DFT results

We ran r2SCAN on AgSrGe₂O₆ in C2/c, monoclinic and found that its compression modulus is 80 GPa.
We ran r2SCAN on ZnCu₆Ti in C2/m, monoclinic and found that its compression modulus is 153 GPa.
When Ni₂MgO₃ in Immm, orthorhombic is calculated with r2SCAN+U, the compression modulus is 197 GPa.
We ran r2SCAN+U on VO in C2/m, monoclinic and found that its compression modulus is 184 GPa.